formula & space group & case & functional & remark & work function [eV] & experiment \\
\hline
Ag3Sn & #225 & (111) surface, Ag-terminated, with Ag and Ag beneath & r2SCAN meta-GGA & - & 4.12 & - \\
C2Nb2Ti & #166 & (01-18) surface & DFT (PBEsol) & - & 3.78 & - \\
FeO4Ru & #14 & (11-1) surface, terminated by 0.25 O (out of O), with O beneath & r2SCAN meta-GGA & - & 6.62 & - \\
Ge6La5 & #65 & (110) surface, Ge-terminated, with La, Ge and La beneath & r2SCAN meta-GGA & - & 3.05 & - \\
ErIr2Pt & #123 & (201) surface & DFT (PBEsol) & - & 4.27 & - \\
Ca3Pd2Sn3 & #12 & (010) surface, 11.5 Å thick & HSE06 hybrid DFT & - & 4.02 & - \\
HfN & P63/mmc & (10-11) surface & r2SCAN meta-GGA & - & 3.15 & HfN (Fm-3m): work function = 3.7 eV \\
LaPdTl & #189 & (0001) surface, Pd2Tl3-terminated, with La3Pd beneath & r2SCAN meta-GGA & - & 3.87 & - \\
CdCu2S2SnTe2 & #42 & (010) surface, CdSnS2-terminated, with Cu2Te2 beneath & r²SCAN+rVV10 & - & 5.05 & - \\
AuCu3-type NpPd3 & - & (110) surface, NpPd-terminated, with 2 Pd beneath & r2SCAN meta-GGA & - & 2.89 & - \\
Mg2SrZn2 & #139 & (100) surface, 13.3 Å thick & HSEsol & - & 3.35 & - \\
KPtGa4Ge2 & P4/mmm & (001) surface & r²SCAN+rVV10 & - & 2.50 & - \\
Al4Cu2Fe & #139 & (101) surface, 11.5 Å thick & HSE06 hybrid DFT & - & 4.50 & - \\
Ir2Y5 & #15 & (100) surface, Y-terminated, with Ir beneath & r2SCAN meta-GGA & - & 2.81 & - \\
MnV & #221 & (111) surface, terminated by a half layer of Mn, with V beneath & r2SCAN meta-GGA & - & 3.90 & - \\
RuTe2Zr6 & #189 & (10-10) surface, Zr-terminated, with Te beneath & r2SCAN meta-GGA & - & 3.73 & - \\
CaIn4Pd & #63 & (112) surface & r2SCAN meta-GGA & - & 3.94 & - \\
Fe2Te2Y5 & #63 & (001) surface & r2SCAN meta-GGA & - & 3.71 & - \\
LaB2C2 & P4/mbm & (101) surface & r2SCAN meta-GGA & - & 2.58 & - \\
C3Th2 & #220 & (100) surface & r2SCAN meta-GGA & - & 2.46 & - \\
HfZn2Ga2 & Cmcm & (110) surface, 7.6 Å film & HSE06 hybrid DFT & doubtful & 3.92 & - \\
InMgSc & #194 & (10-10) surface & r2SCAN meta-GGA & - & 3.96 & - \\
CaMg4Si3 & #123 & (102) surface, Mg-terminated, with Si beneath & r2SCAN meta-GGA & - & 3.75 & - \\
TiIrZn & P63/mmc & (10-10) surface & r2SCAN meta-GGA & - & 3.11 & - \\